First-principles data

EAM (force field) gives rhombohedral Al1 Co1 in R-3m (remark: doubtful: it relaxed to a cell whose proportions differ from the given one's by over 8%) a volume of the conventional unit cell (hexagonal axes) of 81.99 Å³ and a number of formula units Z of 3. HSE06 gives tetragonal Co1 Cr1 Pt2 in P4/mmm (remark: doubtful) a unit cell volume (Z = 1) of 57.64 Å³. PET-MAD-S 1.6 (machine-learned potential) predicts that Ga5AlN3P3 in Cm has a unit cell volume (Z = 2) of 366.0 Å³. PBE+D3(BJ) gives trigonal As1 Ga2 Sb1 in P3m1 a unit cell volume of 103.3 Å³ and a number of formula units Z of 1. r²SCAN+U predicts that monoclinic Ce1 Cl8 Li2 Pu1 in P2/m has a volume of the unit cell (12 atoms) of 322.1 Å³. PBEsol gives tetragonal Cu5 Nb4 V1 in P4/mmm a cell volume of 140.4 Å³, a number of atoms in the cell of 10 and a volume per atom of 14.04 Å³. HSE06 gives rhombohedral O9 Sc4 Sr3 in R3 a volume of the conventional unit cell (hexagonal axes, Z = 3) of 655.7 Å³. PBEsol gives tetragonal Gd2 O3 in P-4m2 a unit cell volume (5 atoms) of 79.61 Å³. HSE06 predicts that monoclinic N1 O1 P1 in Cc has a cell volume of 153.2 Å³ and a number of formula units Z of 4. r²SCAN+rVV10 predicts that ZnIn2O2F4 in P42/mnm has a unit cell volume (18 atoms) of 228.4 Å³. HISS predicts that Ni3Te4 in R-3m has a unit-cell volume (hexagonal axes) of 419.3 Å³ and a number of atoms in the cell of 21. BEEF-vdW predicts that trigonal Se4 Sn2 Ta1 Te2 in P3m1 has a cell volume V (9 atoms) of 262.9 Å³. r²SCAN gives trigonal Ge1 O8 Si2 Sn1 in P3 a cell volume V of 213.6 Å³ and a number of formula units Z of 1. r²SCAN+rVV10 gives triclinic C22H24CuN6O10 in P-1 a unit cell volume (Z = 1) of 590.3 Å³. r²SCAN predicts that InTiO in P1 has a volume of the conventional unit cell (156 atoms) of 2479 Å³. r²SCAN+D3(BJ) predicts that monoclinic Br1 C3 N1 in P21/m (remark: doubtful: it relaxed to a cell whose proportions differ from the given one's by over 8%) has a unit-cell volume (Z = 2) of 186.3 Å³ and a volume per atom of 18.63 Å³. r²SCAN predicts that rhombohedral Ag3 Na2 Pt1 in R-3m has a unit cell volume (hexagonal axes, 18 atoms) of 356.8 Å³ and a volume per atom of 19.82 Å³. PBEsol predicts that orthorhombic Ag3 As2 Au1 Ba4 P2 in Imm2 (remark: doubtful: it relaxed to a cell whose proportions differ from the given one's by over 8%) has a unit cell volume of 620.0 Å³ and a number of atoms in the cell of 24. r²SCAN gives double perovskite Mn2FeReO6 a cell volume V (Z = 2) of 208.6 Å³. rev-vdW-DF2 gives trigonal Cl2 Zn1 in P-3m1 a conventional cell volume (Z = 1) of 63.51 Å³. PBEsol gives rhombohedral Al1 Ga1 O3 in R32 a unit cell volume (hexagonal axes, Z = 12) of 549.0 Å³ and a volume per atom of 9.149 Å³. r²SCAN gives orthorhombic Pt1 Si1 Y2 in Amm2 a unit-cell volume of 178.6 Å³ and a number of atoms in the cell of 8. r²SCAN+rVV10 predicts that orthorhombic As2 Pd1 Rb2 in Cmcm has a conventional cell volume of 599.0 Å³ and a number of formula units Z of 4. OFR2 predicts that tetragonal Ba1 Ga3 Mg1 in I-4m2 has a cell volume V of 228.6 Å³ and a number of formula units Z of 2.